Simulation summary

## CaNbF7 [P21/m], (010) surface, ending in F over F and CaNbF3, from the bulk band edges
DFT (r2SCAN) results
surface ionization potential (IP): 10.08 eV

## ilmenite-type ZnSiO3 [R-3], +1.2% uniaxial strain along [0001]
rigid-ion Morse (force field) results
strain-induced change in total energy: 1.411 meV/atom
uniaxial normal stress (compression negative): 4.127 GPa

## BaTe₃ (100)/MoSe₂ (0001)
r2SCAN+rVV10 results
W_sep: 0.232 J m⁻²
shortest interatomic distance across the interface: 3.42 Å
interface dipole potential step ΔV: -0.0917 eV

## BaCu₂Si₃ [Cmcm]
DFT (r2SCAN) results
principal component of the electric field gradient at the barium site: 3.34 ×10²¹ V/m²
Ba-site field-gradient asymmetry parameter: 0.47
magnitude of the Ba quadrupole coupling constant: 19.0 MHz
highest pure quadrupole resonance frequency of barium: 9.87 MHz
principal component of the electric field gradient at the copper site: -3.34 ×10²¹ V/m²
Cu-site field-gradient asymmetry parameter: 0.72

## MgScHf [P3m1]
PBEsol+SOC results
electronic density of states near the Fermi level (within about 0.2 eV): 1.002 states/eV per atom
average v_F: 1.933 10⁵ m/s

## SrZrAs₂ [R3̄m]
r2SCAN+rVV10 results
Zr 4d orbital occupancy per atom: 2.7
As 4s orbital occupancy per atom: 1.6
occupied As 4s band centre relative to E_F: -10.40 eV
As 4p orbital occupancy per atom: 4.2
occupied As 4p band centre relative to E_F: -2.35 eV

## shannonite (Pb₂O(CO₃)), n-type conduction
HSE06 + SOC results
S (600 K, doping 1e+18 cm⁻³): -694 μV/K
S (600 K, doping 1e+19 cm⁻³): -496 μV/K
S (600 K, doping 1e+20 cm⁻³): -301 μV/K
S (600 K, doping 1e+21 cm⁻³): -122 μV/K

## Mg₂MnSc₂S₆ [C2/m], calculated at 600 K
DFT (r2SCAN) results
lattice heat conductivity: 1.6 W/mK
isotope-pure lattice thermal conductivity (LTC): 1.6 W/mK
phonon thermal conductivity for a grain size of 100 nm: 1.3 W/mK
lattice thermal diffusivity: 0.75 mm²/s
C_V: 2.08 MJ/(m³ K)
mode-heat-capacity-weighted average anharmonic linewidth as a percentage of frequency: 7.6

## CaLaMgNbO₆ [Cm]
DFT (r2SCAN) results
Kurtz–Perry effective second-harmonic generation coefficient d_KP: 2.37 pm/V
maximum second-order NLO coefficient d for co-polarized fundamental and SH waves: 3.80 pm/V
Miller's ratio: 0.062 pm/V

## Cu₂NiSiS₄ [Fmm2]
DFT (r2SCAN) results
mean phonon frequency: 241 cm-1
Debye temperature from the mean phonon frequency: 462 K
largest phonon DOS gap: 97 cm-1
ZPVE: 44.8 meV/atom
mass-specific isochoric heat capacity at 298 K: 0.510 kJ/(kg K)

## KAgAl2Br8 [P-3]
r2SCAN + SOC results
spin-orbit-induced spin splitting in the valence band: 0.00 meV
linear-in-k valence-band spin-splitting parameter: 0.00 eV Å
SOC-induced conduction-band spin splitting: 0.00 meV
k-linear conduction-band spin-splitting coefficient: 0.00 eV Å

## monolayer ZrNI stacked on monolayer HfS₂
r2SCAN+rVV10 with HSE06 band edges results
conduction band offset E_c(top layer) − E_c(bottom layer): 0.653 eV

## BaRhIrSn₂ [I4̄m2]
DFT-PBEsol results
C33: 93.23 GPa
C44: 45.46 GPa
Poisson's ratio (Voigt–Reuss–Hill average): 0.280
polycrystalline longitudinal sound velocity: 3.707 km s⁻¹
polycrystalline transverse sound velocity: 2.048 km s⁻¹
elastic-constant Debye temperature T_D: 237.7 K

## AgFeF5 [C2/c]
r2SCAN+U results
rigidity modulus: 21.3 GPa
elastic modulus: 51.7 GPa
Poisson ratio (ν): 0.21
density: 4.33 g/cm3
B: 28.4 GPa
elastic anisotropy (universal index): 15

## CuAl [P213]
DFT (r2SCAN) results
unscreened Drude plasma energy: 4.59 eV
lowest plasmon energy ħω_pl: 17.02 eV
localised surface plasmon Q factor (−ε_1/ε_2) for 633 nm light: 0.47
solar-weighted absorptance of an optically thick sample: 27 %
visible transmittance T_vis at a film thickness of 10 nm: 9 %
average interband ε₂ between 800 and 2500 nm: 58

## Y₂Co₂GeSiC [Cm]
DFT (r2SCAN) results
Y 4d orbital occupancy per atom: 2.2
Co 3d orbital occupancy per atom: 7.8
occupied Co 3d band centre relative to E_F: -2.51 eV
Ge 4s orbital occupancy per atom: 1.4
occupied Ge 4s band centre relative to E_F: -9.28 eV
Ge 4p orbital occupancy per atom: 3.0

## CrPd₅Te [P4/mmm], at p = 8 GPa
PBEsol+DMFT results
largest paramagnetic-state d-shell local moment at long times: 4.344 Bohr magnetons
maximum short-time (τ = 0) d-shell moment: 4.430 Bohr magnetons

## SrZnBi2 [I4/mmm]
r2SCAN+rVV10 results
wavelength at the reflectance minimum: 710 nm
reflectivity at the bottom of the spectral dip: 33 %

## SrTiIrGa [F-43m]
DFT (r2SCAN) results
lowest optical-branch frequency at the BZ center (negative for an imaginary mode): 116.2 cm-1

## NiCu [P4/nmm]
r2SCAN + SOC results
spin-only saturation magnetization μ₀M_s: 0.34 T

## Mg3Pd12Bi [P4/mmm]
DFT (r2SCAN) results
bare plasma frequency ω_pl: 3.57 eV
root-mean-square Fermi velocity: 3.28 ×10⁵ m/s
interconnect figure of merit ρλ: 16.3 ×10⁻¹⁶ Ω m²
lowest plasma frequency ω_p: 3.28 eV
maximum plasma energy ħω_p: 3.71 eV
resistivity–mean free path product along the best axis: 14.3 ×10⁻¹⁶ Ω m²

## Co₂C [Pnnm], (001)-plane biaxial strain: -1.5%
MS-B86bl results
electronic density of states near the Fermi level (within about 0.2 eV): 0.872 states/eV per atom
strain-induced change in total energy: 5.613 meV/atom
mean biaxial stress (tension positive): -6.889 GPa

## Mn₂PtGa [P4/mmm]
DFT (r2SCAN) results
D(E_F): 0.39 per eV per atom

## glassy W-Ta-Y (37 at.% Ta and 5 at.% Y, balance W)
DFT (r2SCAN) results
remark: a learned potential made the glass; some cells are partly ordered
density: 16.5 g/cm3